First-principles data

We ran DFT (r2SCAN) on Ag₂CaInS₄ (No. 121) and found that its average QTAIM atomic volume of Ag is 20.6 Å3, its average QTAIM atomic volume of Ca is 14.3 Å3, its average QTAIM atomic volume of In is 16.9 Å3 and its average QTAIM atomic volume of S is 26.1 Å3.
We ran DFT (r2SCAN) on AlO₆Y₃ (No. 148) and found that its average QTAIM atomic volume of Y is 12.7 Å3, its average QTAIM atomic volume of Al is 3.4 Å3 and its average QTAIM atomic volume of O is 14.9 Å3.
When Ag₄Al₂Ca (No. 139) is calculated with DFT (r2SCAN), the average QTAIM atomic volume of Ca is 13.5 Å3, the average QTAIM atomic volume of Ag is 22.3 Å3 and the average QTAIM atomic volume of Al is 13.5 Å3.
We ran DFT (r2SCAN) on AgCsO₈Se₂ (No. 12) and found that its average QTAIM atomic volume of Cs is 36.2 Å3, its average QTAIM atomic volume of Ag is 15.7 Å3, its average QTAIM atomic volume of Se is 8.2 Å3 and its average QTAIM atomic volume of O is 16.1 Å3.
We ran DFT (r2SCAN) on GeIrMgRh (No. 216) and found that its average QTAIM atomic volume of Mg is 4.7 Å3, its average QTAIM atomic volume of Rh is 17.5 Å3, its average QTAIM atomic volume of Ir is 21.0 Å3 and its average QTAIM atomic volume of Ge is 12.8 Å3.
We ran DFT (r2SCAN) on Ca₂Li₂O₁₀Ta₃ (No. 139) and found that its average QTAIM atomic volume of Li is 3.3 Å3, its average QTAIM atomic volume of Ca is 12.5 Å3, its average QTAIM atomic volume of Ta is 9.2 Å3 and its average QTAIM atomic volume of O is 14.5 Å3.
We ran DFT (r2SCAN) on BaLa2Ni9 (R-3m) and found that its average QTAIM atomic volume of Ba is 20.6 Å3, its average QTAIM atomic volume of La is 19.6 Å3 and its average QTAIM atomic volume of Ni is 13.9 Å3.
When CaK₈Te₆ (No. 121) is calculated with r²SCAN+rVV10, the average QTAIM atomic volume of K is 22.6 Å3, the average QTAIM atomic volume of Ca is 17.8 Å3 and the average QTAIM atomic volume of Te is 58.0 Å3.
When Cs4UO5 (I4/m) is calculated with DFT (r2SCAN), the average QTAIM atomic volume of Cs is 34.5 Å3, the average QTAIM atomic volume of U is 15.6 Å3 and the average QTAIM atomic volume of O is 16.7 Å3.
We ran DFT (r2SCAN) on Ir₄MgTi₃ (No. 166) and found that its average QTAIM atomic volume of Mg is 4.8 Å3, its average QTAIM atomic volume of Ti is 8.7 Å3 and its average QTAIM atomic volume of Ir is 22.0 Å3.
We ran DFT (r2SCAN) on MnSe₃U (No. 63) and found that its average QTAIM atomic volume of Mn is 12.2 Å3, its average QTAIM atomic volume of U is 20.3 Å3 and its average QTAIM atomic volume of Se is 27.7 Å3.
When Ta3As (C2/c) is calculated with DFT (r2SCAN), the average QTAIM atomic volume of Ta is 16.6 Å3 and the average QTAIM atomic volume of As is 18.7 Å3.
We ran DFT (r2SCAN) on Ti3Zn2 (I4/mmm) and found that its average QTAIM atomic volume of Ti is 13.3 Å3 and its average QTAIM atomic volume of Zn is 19.0 Å3.
When Ba2Ni2Ga (C2/c) is calculated with DFT (r2SCAN), the average QTAIM atomic volume of Ba is 28.8 Å3, the average QTAIM atomic volume of Ni is 22.6 Å3 and the average QTAIM atomic volume of Ga is 24.1 Å3.
We ran DFT (r2SCAN) on PtZn₂ (No. 71) and found that its average QTAIM atomic volume of Pt is 19.4 Å3 and its average QTAIM atomic volume of Zn is 11.4 Å3.
When BaPd₃Si₂ (No. 12) is calculated with DFT (r2SCAN), the average QTAIM atomic volume of Ba is 25.3 Å3, the average QTAIM atomic volume of Pd is 19.1 Å3 and the average QTAIM atomic volume of Si is 15.9 Å3.
When post-spinel Mn₂NaO₄ is calculated with r²SCAN+U, the average QTAIM atomic volume of Na is 7.5 Å3, the average QTAIM atomic volume of Mn is 7.4 Å3 and the average QTAIM atomic volume of O is 12.1 Å3.
When C3H6N2O4 (P21/c) is calculated with r²SCAN+rVV10, the average QTAIM atomic volume of C is 7.1 Å3, the average QTAIM atomic volume of H is 5.5 Å3, the average QTAIM atomic volume of O is 14.5 Å3 and the average QTAIM atomic volume of N is 8.7 Å3.
We ran DFT (r2SCAN) on Ca₆Cr₂HN₆ (No. 148) and found that its average QTAIM atomic volume of Ca is 12.6 Å3, its average QTAIM atomic volume of Cr is 10.4 Å3, its average QTAIM atomic volume of N is 17.1 Å3 and its average QTAIM atomic volume of H is 14.3 Å3.
We ran DFT (r2SCAN) on Fe₅Y (No. 216) and found that its average QTAIM atomic volume of Y is 13.7 Å3 and its average QTAIM atomic volume of Fe is 14.6 Å3.
We ran r²SCAN+rVV10 on SbSe₅Y₆ (No. 12) and found that its average QTAIM atomic volume of Y is 16.2 Å3, its average QTAIM atomic volume of Sb is 39.1 Å3 and its average QTAIM atomic volume of Se is 31.8 Å3.
When IrMg₆Pt₂ (No. 164) is calculated with DFT (r2SCAN), the average QTAIM atomic volume of Mg is 6.1 Å3, the average QTAIM atomic volume of Ir is 30.4 Å3 and the average QTAIM atomic volume of Pt is 41.9 Å3.